Simulation summary

[r2SCAN] Zr4BeB3N2 (R3m, no. 160): density = 6.34 g cm⁻³, decomposition energy ΔEd (compound minus competing phases) = 53 meV/atom, cohesive energy of the solid = 6.73 eV atom⁻¹, electronic density of states at the Fermi level N(EF) = 0.29 per eV per atom
[r2SCAN] orthorhombic Er5Si4: density = 7.85 g cm⁻³; vs lab value: density = 7.983 g/cm³ (X-ray)
[HSE06] Zn2Cd2SeS2Te (Cm, no. 8): density = 5.059 g cm⁻³, average nearest-neighbor distance = 2.469 Å, lattice parameter along the a axis = 15.45 Å, lattice parameter b = 4.163 Å, cell parameter along the c axis = 7.230 Å, ∠(a, c) of the conventional cell = 117.9 °
[r2SCAN] Cs2Rb2NaAg3S4 (Fmm2, no. 42): density = 4.601 g cm⁻³, average nearest-neighbor distance = 2.943 Å, lattice parameter along the a axis = 9.096 Å, lattice parameter b = 9.124 Å, cell parameter along the c axis = 15.86 Å, mean distance between the Ag site and its first-shell neighbors = 2.983 Å
[r²SCAN+rVV10] NaSrBi6 (Fm-3m, no. 225): density = 9.24 g cm⁻³, decomposition energy ΔEd (compound minus competing phases) = 58 meV/atom, cohesive energy of the solid = 2.61 eV atom⁻¹, electronic density of states at the Fermi level N(EF) = 0.52 per eV per atom
[r²SCAN+rVV10] amorphous silicon boron aluminum oxide (B/(Si+B+Al) = 0.31, Al/(Si+B+Al) = 0.18) (remark: a learned potential made the glass): density = 2.16 g cm⁻³
[r2SCAN] ytterbium(III) phosphide (Fm-3m, no. 225): density = 7.69 g cm⁻³, decomposition energy ΔEd (compound minus competing phases) = -54 meV/atom, cohesive energy of the solid = 4.17 eV atom⁻¹, electronic density of states at the Fermi level N(EF) = 2.11 per eV per atom; vs lab value: density = 7720 kg/m³ (NaCl structure, single crystal, X-ray lattice constants)
[r²SCAN+U] Fe7In(P2O7)4 (P1, no. 1): density = 3.97 g cm⁻³, decomposition energy ΔEd (compound minus competing phases) = 38 meV/atom
[r2SCAN] lithium iron arsenide (P4/nmm, no. 129): density = 4.84 g cm⁻³, cohesive energy of the solid = 3.53 eV atom⁻¹, electronic density of states at the Fermi level N(EF) = 0.08 per eV per atom
[r2SCAN] TaMo7 (Im-3m): density = 11.12 g cm⁻³, decomposition energy ΔEd (compound minus competing phases) = 7 meV/atom, cohesive energy of the solid = 5.99 eV atom⁻¹, electronic density of states at the Fermi level N(EF) = 0.50 per eV per atom
[rev-vdW-DF2] Na8Pd4TeS7 (Cm, no. 8): density = 3.73 g cm⁻³, decomposition energy ΔEd (compound minus competing phases) = 30 meV/atom
[r2SCAN] FePdSb4 (P2_12_12, no. 18): density = 8.10 g cm⁻³, decomposition energy ΔEd (compound minus competing phases) = 40 meV/atom, cohesive energy of the solid = 3.30 eV atom⁻¹, electronic density of states at the Fermi level N(EF) = 0.25 per eV per atom
[r2SCAN] Sc2TaNbO8 (P2, no. 3): density = 5.812 g cm⁻³, average nearest-neighbor distance = 1.951 Å, lattice parameter along the a axis = 4.821 Å, lattice parameter b = 5.699 Å, cell parameter along the c axis = 5.114 Å, ∠(a, c) of the conventional cell = 91.28 °
[PBEsol] barium metatitanate (P3m1, no. 156): density = 5.742 g cm⁻³, average nearest-neighbor distance = 2.109 Å, lattice parameter along the a axis = 3.550 Å, cell parameter along the c axis = 6.178 Å, mean distance between the O site and its first-shell neighbors = 2.346 Å; vs lab value: BaTiO3 (perovskite, P4mm): density = 6 g/cm³ (approximate)
[r2SCAN] TiGe2O6 (C2, no. 5): density = 3.55 g cm⁻³, decomposition energy ΔEd (compound minus competing phases) = 82 meV/atom, cohesive energy of the solid = 5.52 eV atom⁻¹
[r²SCAN+rVV10] a-InGaZnO4 (remark: a learned potential made the glass): density = 5.98 g cm⁻³
[r2SCAN] Y2HfTa2Ge4 (P2_1/c, no. 14): density = 9.71 g cm⁻³, decomposition energy ΔEd (compound minus competing phases) = 22 meV/atom, cohesive energy of the solid = 5.86 eV atom⁻¹, electronic density of states at the Fermi level N(EF) = 0.51 per eV per atom
[r2SCAN] amorphous Co-Fe-Y alloy (28 at.% Fe and 13 at.% Y, balance Co) (remark: a learned potential made the glass): density = 7.540 g cm⁻³, energy of formation = 0.020 eV atom⁻¹
[r²SCAN+rVV10] amorphous Hf63Al37 oxynitride with 47% N (remark: a learned potential made the glass): density = 7.982 g cm⁻³, Young's modulus = 163.574 GPa, average cation coordination number = 5.261, average distance between bonded atoms = 2.049 Å, energy of formation = -2.566 eV atom⁻¹
[r²SCAN+rVV10] InGaSb4 (Cm, no. 8), no spin: density = 5.97 g cm⁻³, cohesive energy of the solid = 2.92 eV atom⁻¹, electronic density of states at the Fermi level N(EF) = 0.048 per eV per atom
[r²SCAN+rVV10] Cd5Te4S (R3m, no. 160): density = 5.62 g cm⁻³, decomposition energy ΔEd (compound minus competing phases) = 32 meV/atom, cohesive energy of the solid = 2.50 eV atom⁻¹
[r2SCAN] Hg3ZnTe4 (I-42m, no. 121): density = 7.28 g cm⁻³, decomposition energy ΔEd (compound minus competing phases) = 5 meV/atom, cohesive energy of the solid = 1.78 eV atom⁻¹, electronic density of states at the Fermi level N(EF) = 0.00 per eV per atom
[r2SCAN] NiPt5H2 (P-3m1, no. 164), no spin: density = 18.74 g cm⁻³, cohesive energy of the solid = 4.62 eV atom⁻¹, electronic density of states at the Fermi level N(EF) = 1.051 per eV per atom
[r2SCAN] Ba3Sc2F12 (Immm, no. 71): density = 4.13 g cm⁻³, decomposition energy ΔEd (compound minus competing phases) = 83 meV/atom, cohesive energy of the solid = 5.65 eV atom⁻¹
[r²SCAN+D4] CdI2-type rhodium ditelluride: density = 8.24 g cm⁻³, decomposition energy ΔEd (compound minus competing phases) = 39 meV/atom, electronic density of states at the Fermi level N(EF) = 0.53 per eV per atom; vs lab value: density = 8.26 g/cm³ (X-ray density)
[r²SCAN+U] brannerite-type zinc metavanadate (C2/m, no. 12): density = 4.37 g cm⁻³, decomposition energy ΔEd (compound minus competing phases) = 5 meV/atom; vs lab value: ZnV2O6 (C2): density = 4350 kg/m³
[r2SCAN] CaTi2Te5 (C2/m, no. 12): density = 5.45 g cm⁻³, decomposition energy ΔEd (compound minus competing phases) = 45 meV/atom, cohesive energy of the solid = 3.91 eV atom⁻¹, electronic density of states at the Fermi level N(EF) = 0.26 per eV per atom
[PBEsol] Hf2PdCu2 (I4/mmm, no. 139): density = 12.36 g cm⁻³, average nearest-neighbor distance = 2.680 Å, lattice parameter along the a axis = 3.216 Å, cell parameter along the c axis = 15.34 Å, average Hf-site bond length (14 nearest neighbors) = 2.953 Å
[r2SCAN] scandium orthoaluminate perovskite (Pnma, no. 62): density = 4.30 g cm⁻³, decomposition energy ΔEd (compound minus competing phases) = 14 meV/atom, cohesive energy of the solid = 6.79 eV atom⁻¹; vs lab value: density = 4.28 g/cm³ (perovskite)
[r2SCAN] NbMoO4 (Cmmm, no. 65): density = 5.95 g cm⁻³, decomposition energy ΔEd (compound minus competing phases) = 57 meV/atom, cohesive energy of the solid = 6.32 eV atom⁻¹, electronic density of states at the Fermi level N(EF) = 0.26 per eV per atom
[r2SCAN] CaMg2PN (Imma): density = 2.66 g cm⁻³, cohesive energy of the solid = 3.74 eV atom⁻¹
[r2SCAN] Ti6SnC3 (P63/mmc): density = 5.28 g cm⁻³, cohesive energy of the solid = 6.16 eV atom⁻¹, electronic density of states at the Fermi level N(EF) = 0.56 per eV per atom